Computed values

At the DFT-r2SCAN level, trigonal Nb3Co8Al (P3m1) shows an E_hull of 81 meV/atom, an E_coh of 5.17 eV atom⁻¹, a Fermi-level density of states of 1.09 per eV per atom, a bare electronic specific heat coefficient γ of 30.8 mJ/(mol K²) and a mass density of 8.42 g cm⁻³. At the DFT-r2SCAN level, trigonal K3CdNp2O9 (P-3m1) shows an E_hull of 55 meV/atom, an E_coh of 4.99 eV atom⁻¹, a Fermi-level density of states of 0.74 per eV per atom, a bare electronic specific heat coefficient γ of 26.4 mJ/(mol K²), a mass density of 6.15 g cm⁻³ and a ΔE_f with SOC of -2.502 eV atom⁻¹. According to DFT-r2SCAN, trigonal TiW2 (P-3m1) has an E_hull of 9 meV/atom, an E_coh of 6.94 eV atom⁻¹, a Fermi-level density of states of 0.77 per eV per atom, a bare electronic specific heat coefficient γ of 5.46 mJ/(mol K²), a mass density of 14.44 g cm⁻³ and a ΔE_f with SOC of -0.046 eV atom⁻¹. According to DFT-r2SCAN, monoclinic MgPd4Ga2 (Cc) has an E_hull of 76 meV/atom, an E_coh of 4.01 eV atom⁻¹, a Fermi-level density of states of 0.29 per eV per atom, a bare electronic specific heat coefficient γ of 4.76 mJ/(mol K²) and a mass density of 9.14 g cm⁻³. At the DFT-r2SCAN level, Li7Ba2 (R-3m) shows an E_hull of 11 meV/atom, an E_coh of 1.67 eV atom⁻¹, a Fermi-level density of states of 0.65 per eV per atom, a bare electronic specific heat coefficient γ of 13.86 mJ/(mol K²) and a mass density of 1.88 g cm⁻³. At the DFT-r2SCAN level, orthorhombic Ca3Si4 (Immm) shows an E_hull of 26 meV/atom, an E_coh of 4.07 eV atom⁻¹, a Fermi-level density of states of 0.47 per eV per atom, a bare electronic specific heat coefficient γ of 7.70 mJ/(mol K²) and a mass density of 2.47 g cm⁻³. At the DFT-r2SCAN level, La3Pd2Sn4 (C2/m) shows an E_hull of 15 meV/atom, an E_coh of 4.57 eV atom⁻¹, a Fermi-level density of states of 0.49 per eV per atom, a bare electronic specific heat coefficient γ of 10.44 mJ/(mol K²), a mass density of 7.64 g cm⁻³ and a ΔE_f with SOC of -0.903 eV atom⁻¹. At the DFT-r2SCAN level, orthorhombic Sr2IrIn (Amm2) shows an E_hull of 132 meV/atom, an E_coh of 3.61 eV atom⁻¹, a Fermi-level density of states of 0.47 per eV per atom, a bare electronic specific heat coefficient γ of 4.48 mJ/(mol K²), a mass density of 6.53 g cm⁻³ and a ΔE_f with SOC of -0.318 eV atom⁻¹. At the DFT-r2SCAN level, orthorhombic Rh2GeSb (Pmc21) shows an E_hull of 15 meV/atom, an E_coh of 4.88 eV atom⁻¹, a Fermi-level density of states of 0.15 per eV per atom, a bare electronic specific heat coefficient γ of 1.40 mJ/(mol K²), a mass density of 9.76 g cm⁻³ and a ΔE_f with SOC of -0.549 eV atom⁻¹. At the DFT-r2SCAN level, monoclinic CrRh8Pt2 (C2/m) shows an E_hull of 33 meV/atom, an E_coh of 5.39 eV atom⁻¹, a Fermi-level density of states of 1.09 per eV per atom, a bare electronic specific heat coefficient γ of 28.2 mJ/(mol K²), a mass density of 13.71 g cm⁻³ and a ΔE_f with SOC of -0.080 eV atom⁻¹. At the DFT-r2SCAN level, tetragonal Pt9ZnGa2 (P4/mmm) shows an E_hull of 18 meV/atom, an E_coh of 5.28 eV atom⁻¹, a Fermi-level density of states of 0.74 per eV per atom, a bare electronic specific heat coefficient γ of 21.1 mJ/(mol K²), a mass density of 18.24 g cm⁻³ and a ΔE_f with SOC of -0.393 eV atom⁻¹. At the DFT-r2SCAN level, NiPdSn (P21/m) shows an E_hull of 51 meV/atom, an E_coh of 4.31 eV atom⁻¹, a Fermi-level density of states of 0.42 per eV per atom, a bare electronic specific heat coefficient γ of 2.94 mJ/(mol K²), a mass density of 10.06 g cm⁻³ and a ΔE_f with SOC of -0.299 eV atom⁻¹. At the DFT-r2SCAN level, tetragonal Cu2AuInS4 (I-42m) shows an E_hull of 94 meV/atom, an E_coh of 3.52 eV atom⁻¹, a Fermi-level density of states of 0.71 per eV per atom, a bare electronic specific heat coefficient γ of 13.36 mJ/(mol K²), a mass density of 5.78 g cm⁻³ and a ΔE_f with SOC of -0.342 eV atom⁻¹. At the DFT-r2SCAN level, tetragonal Sr2Pt4ZnIn3 (P-4m2) shows an E_hull of 62 meV/atom, an E_coh of 4.26 eV atom⁻¹, a Fermi-level density of states of 0.42 per eV per atom, a bare electronic specific heat coefficient γ of 10.0 mJ/(mol K²), a mass density of 10.01 g cm⁻³ and a ΔE_f with SOC of -0.721 eV atom⁻¹. According to DFT-r2SCAN, TaFeAl (Imma) has an E_hull of 1 meV/atom, an E_coh of 5.72 eV atom⁻¹, a Fermi-level density of states of 0.48 per eV per atom, a bare electronic specific heat coefficient γ of 3.42 mJ/(mol K²), a mass density of 10.21 g cm⁻³ and a ΔE_f with SOC of -0.317 eV atom⁻¹. At the DFT-r2SCAN level, Hf2Se3 (R-3) shows an E_hull of 33 meV/atom, an E_coh of 5.49 eV atom⁻¹, a Fermi-level density of states of 0.35 per eV per atom, a bare electronic specific heat coefficient γ of 4.10 mJ/(mol K²), a mass density of 8.60 g cm⁻³ and a ΔE_f with SOC of -1.429 eV atom⁻¹.